RbKCuAs in Ama2, #40; GGA-PBEsol (remark: doubtful); static relative permittivity: 11.9
I4/mmm Na2HgO2(001) on Fm-3m MgS(100); r2SCAN+rVV10 with HSE06 band edges; valence band offset ΔEv (positive if lower in MgS): 0.0361 eV; conduction band offset ΔEc (positive if lower in MgS): -1.01 eV
Co3Pt2Al in P4/mmm, #123, (1 0 1) face, thickness t = 10.4 Å; rev-vdW-DF2; electronic DOS in a window of about ±0.2 eV centered on the Fermi energy: 1.317 states/eV per atom; near-EF spin polarization: -56.26 %; maximum local spin moment: 1.951 μB
tetrataenite (NiFe), ε_[100] = +3%, uniaxial; GGA-PBEsol (remark: not the ground state); net magnetization: 0.00 μB per atom [experimental value: unstrained Fe0.5Ni0.5 (alloy, Fm-3m): saturation moment per atom = 1.56 μB (single crystal, 300 K, disordered, volume magnetization)]
type-II clathrate Ge; r²SCAN; bulk modulus K: 62 GPa [experimental value: Ge (4-coordinated, Fd-3m): bulk modulus = 75 GPa]
LaRhIrGe2 in P4/nmm; r²SCAN; DOS at the Fermi level: 0.57 per eV per atom
Y2Pt3GaSi4 in P-4m2, #115; r²SCAN; average interband ε₂ between 800 and 2500 nm: 24
V4O7F5 in P1, #1; HSE; max abs(m) in V atomic spheres: 0.68 μB; max abs(m) in O atomic spheres: 0.11 μB
orthorhombic PbZrO3(001)/cubic KMgH3(110); r2SCAN+rVV10; work per unit area to separate the interface into two free surfaces: 0.97 J m-2; shortest interfacial contact distance: 2.01 Å; interface dipole potential step ΔV: 0.32 eV
CsCuS4 in P2_12_12_1, #19; r2SCAN+rVV10; me* along a: 0.73 m0; electron mass parallel to the b-axis: 23 m0
MgTi2O2(PO4)2 in P2_1/c, #14, magnesium self-interstitial, in the growth regime where the defect forms most readily; r2SCAN with HSE06 band edges (remark: further charges may be stable); formation energy with the Fermi level at midgap: -0.83 eV
Y2Pd3Au4 in C2/m, #12; r²SCAN; CIE 1976 lightness: 74; CIELAB a*: -1; CIELAB b*: 1; C* (CIELAB color): 1
K3AuO2 in P4_2/mnm, #136; r²SCAN; number of electrons in occupied 3p states per K atom: 5.9; centre of gravity of the occupied K 3p states with respect to the top of the valence band: -13.64 eV; number of electrons in occupied 5d states per Au atom: 9.4; centre of gravity of the occupied Au 5d states with respect to the top of the valence band: -3.24 eV; number of electrons in occupied 2p states per O atom: 5.2; centre of gravity of the occupied O 2p states with respect to the top of the valence band: -1.75 eV
Cs2LiScCl6 in R-3m; r2SCAN+rVV10; root-mean-square displacement of Cs along one axis at 298 K: 0.146 Å; root-mean-square displacement of Li along one axis at 298 K: 0.170 Å; root-mean-square displacement of Sc along one axis at 298 K: 0.111 Å; root-mean-square displacement of Cl along one axis at 298 K: 0.141 Å
BeAs2 in C2/c, #15, under biaxial strain of -0.8% in the (001) plane; r²SCAN; cell volume per atom: 18.8 Å³ per atom
CsEuVS4 in P2_1/m, #11; r2SCAN+rVV10; cell volume per atom: 27.7 Å³ per atom